Simulation summary

At the r2SCAN level, Li2ScPaSe4 (P2/m, No. 10) shows a density of states at the Fermi level with spin-orbit coupling of 0.44 per eV per atom. At the r2SCAN level, Au4Ga2Sn5 (C2/m, No. 12) shows a density of states at the Fermi level with spin-orbit coupling of 0.40 per eV per atom.